Simulation summary

Task: estimate the DFT-PBEsol result for Fe7Co3PdNi3 (P4mm).
Answer: net moment 1.82 μB/atom

Task: estimate the r²SCAN+rVV10 result for t-ZrO2(100) with an orthorhombic YF3(010) overlayer.
Answer: work of separation 1.26 J/m², shortest distance across 2.06 Å and interface dipole 1.48 eV

Q: What does DFT-r2SCAN give for Li2Bi(CO3)(PO4) (P2_1)?
A: The electrons per atom (filled shells, Bi 6s) is 1.9, the band centre from the valence band top (filled shells, Bi 6s) is -8.04 eV, the electrons per atom (filled shells, Bi 6p) is 1.2, the band centre from the valence band top (filled shells, Bi 6p) is -4.36 eV, the electrons per atom (filled shells, C 2p) is 1.4 and the band centre from the valence band top (filled shells, C 2p) is -5.70 eV.

Q: What does DFT-r2SCAN give for BaPdAs2 (Cmmm)?
A: The energy of formation is -0.87 eV/atom.

Task: estimate the DFT-HSE06 result for calcite-type GaBO3 (R-3c).
Answer: energy of formation -2.23 eV/atom

Task: estimate the DFT-r2SCAN result for Ni2GeSi (P21/m).
Answer: states at the Fermi level 0.27 per eV per atom

Q: What does DFT-r2SCAN give for Ca4TbO(BO3)3 (Cm) (remark: signs depend on the cell's orientation)?
A: The Pockels coefficient (r62) is -1.43 pm/V, the Pockels coefficient (r42) is -1.08 pm/V, the Pockels coefficient (r33) is 1.06 pm/V, the Pockels coefficient (r21) is -1.03 pm/V, the Pockels coefficient (r31) is 1.03 pm/V and the Pockels coefficient (r11) is 0.92 pm/V.

Task: estimate the DFT-r2SCAN result for the DyCoC (0 0 1) surface (P4_2/mmc) (outermost layer a half layer of Dy, subsurface CoC).
Answer: outer atoms move out from slab middle (Dy) -0.26 Å

Q: What does r²SCAN+rVV10 give for KNa3Al4Se6 (C2/m)?
A: The quadrupole coupling size (Al) is 12.1 MHz and the highest NQR line (Al) is 3.64 MHz.

Q: What does DFT-HSE06 give for Li4Mg2PbSn (P-4m2)?
A: The calculated band gap with spin-orbit coupling is 0.00 eV.

Q: What does r²SCAN+U give for RbTl2UI8 (P-1)?
A: The electrons per atom (filled shells, U 5f) is 2.8, the band centre from the valence band top (filled shells, U 5f) is -1.62 eV, the electrons per atom (filled shells, I 5p) is 5.2 and the band centre from the valence band top (filled shells, I 5p) is -1.68 eV.

Q: What does HSE06 + SOC give for free holes in ordered Mg0.25Cd0.75O (P-43m)?
A: The Seebeck coefficient at 900 K (doping 1e+18 per cm³) is 885 μV/K, the Seebeck coefficient at 900 K (doping 1e+19 per cm³) is 686 μV/K, the Seebeck coefficient at 900 K (doping 1e+20 per cm³) is 488 μV/K and the Seebeck coefficient at 900 K (doping 1e+21 per cm³) is 289 μV/K.